DFT results

DFT (r2SCAN) predicts that the Ni-Ir-Sn compound NiIrSn₂ [No. 51] has a colour CIELAB (L*) of 79, a colour CIELAB (a*) of 0.00, a colour CIELAB (b*) of 7 and a colour CIELAB (C*) of 7. hybrid DFT (HSE06) predicts that the Oᵢ defect in aluminum nitride has a zero phonon line (electron capture at charge +1) of 4.49 eV, a relaxation energy (electron capture at charge +1) of 1.33 eV, a mean phonon energy (electron capture at charge +1) of 80 meV, a lower bound on the Huang Rhys factor (electron capture at charge +1) of 16.7, a classical barrier to nonradiative capture (electron capture at charge +1) of 1.89 eV and an emission peak if radiative (electron capture at charge +1) of 3.17 eV. r2SCAN with HSE06 band edges predicts that the Cl(O) defect in Ge1 O6 S2 [No. 14] (Wyckoff site 4e at 0.3, 0.72, 0.59, growth conditions giving the lowest defect formation energy) has a formation energy with Fermi level at valence band top (charge +1) of -0.03 eV, a formation energy with Fermi level at valence band top (charge 0) of 2.60 eV and a formation energy with Fermi level at valence band top (charge -1) of 6.68 eV. DFT (r2SCAN) predicts that the Ta-V-Fe-Al compound Ta₃V₇FeAl [No. 156] has a density of 9.438 g/cm³, a mean distance to the nearest neighbour of 2.577 Å, a lattice constant a of 5.011 Å, a lattice constant c of 7.948 Å and a mean distance from the V site to its first shell of neighbours of 2.644 Å.